Computed values

We ran r²SCAN on orthorhombic LiCuVO₄ and found that its splitting between the top valence band and the next same-spin band is 0.28 eV. When Rb₂TlTaSe₄ [#121] is calculated with TM, the CBM effective mass is 1.01 m_0. We ran r²SCAN on Fe2NiGaN [P4/mmm] and found that its mean Bader basin volume V_Bader of Fe is 10.6 Å³, its mean Bader basin volume V_Bader of Ni is 10.9 Å³, its mean Bader basin volume V_Bader of Ga is 14.3 Å³ and its mean Bader basin volume V_Bader of N is 8.1 Å³. When CuSeO₄·H₂O [#2] is calculated with r²SCAN, the shortest H–O bond length is 0.98 Å, the shortest Se–O bond length is 1.63 Å and the shortest Cu–O bond length is 1.93 Å. We ran PBEsol+SOC on monoclinic Gd₂O₃ [#12] and found that its largest local magnetic moment (spin contribution) is 6.741 μ_B and its highest atom-resolved orbital moment m_L in absolute value is 0.016 μ_B. We ran r²SCAN on MgCu2-type BaPd₂ and found that its volume is 21 Å³/atom. When V(Ba) in double perovskite Ba₂TmNbO₆ is calculated with r2SCAN with HSE06 band edges (remark: further charges may be stable), the zero-phonon energy for electron capture at a centre of charge -1 is 3.86 eV, the relaxation energy for electron capture in charge state -1 is 1.20 eV, the mean phonon energy E_ph for capture of an electron by the -1 charge state is 47 meV, the lower bound on the Huang–Rhys factor S for electron capture in charge state -1 is 25.2, the classical nonradiative multiphonon (NMP) barrier for electron capture in charge state -1 is 1.47 eV and the luminescence band maximum for radiative capture of an electron by the defect with charge -1 is 2.66 eV. When NaLaOsH6 [F-43m] is calculated with r2SCAN+SOC, the valence-band split-off energy is 0.40 eV, the SOC-induced valence-band spin splitting is 0.00 meV, the magnitude of the conduction-band spin splitting is 14 meV and the conduction-band spin-splitting coefficient α is 0.20 eV Å. When La₂Ni₄CuAs₃ [#115] is calculated with r²SCAN, the average La Bader charge is 1.55 e, the average Ni Bader charge is -0.18 e, the average Cu Bader charge is -0.14 e and the average As Bader charge is -0.75 e. When V(Na) in Na₂Te₂O₅ [#15] (Wyck. 8f, x/a = 0.17, y/b = 0.01, z/c = 0.71) is calculated with r2SCAN with HSE06 band edges (remark: further charges may be stable), the no. of unpaired electrons for defect charge 0 is 1 and the no. of unpaired electrons for defect charge -1 is 0.00. We ran r2SCAN+U on In₂V₂O₇ [#227] and found that its ΔE_hull is 69 meV/atom and its theoretical density is 6.18 g/cm3. When Zr₃CoIr₂Ga₂Al [#38] is calculated with r²SCAN, the electronic density of states at the Fermi level N(E_F) is 0.47 per eV per atom. We ran r2SCAN+rVV10 on C₈H₉N₃S [#4] and found that its electron density-of-states effective mass is 19 m_0, its effective conduction band density of states (300 K) is 2.1e+21 per cm³, its energy distance from the lowest conduction band to the next is 0.00 eV, its hole effective mass m_p* is 7.4 m_0, its hole DOS mass m_dh is 6.9 m_0 and its hole effective density of states (Nv) at room temperature is 4.6e+20 per cm³. When Ca₃Ni₂Si₄ [#12] is calculated with r²SCAN (remark: metallic, and in good metals electrons carry most of the heat), the bulk-to-shear modulus ratio is 2.09, the v_l is 5.98 km s⁻¹, the transverse sound velocity is 3.23 km s⁻¹, the Debye velocity is 3.61 km s⁻¹, the θ_D is 403 K and the minimum lattice thermal conductivity κ_min is 0.97 W/m-K. When Rb₂HgZn₂Cl₆ [#2] is calculated with r2SCAN+rVV10, the formation energy is -1.6 eV per atom. We ran r²SCAN on Ag₃Zn₃Al₂ [#12] and found that its imaginary dielectric function ε_2 (interband only) at 0.5 eV is 104, its imaginary dielectric function ε_2 (interband only) at 0.75 eV is 72, its imaginary dielectric function ε_2 (interband only) at 1 eV is 53, its imaginary dielectric function ε_2 (interband only) at 1.25 eV is 41, its imaginary dielectric function ε_2 (interband only) at 1.5 eV is 35 and its imaginary dielectric function ε_2 (interband only) at 2 eV is 27.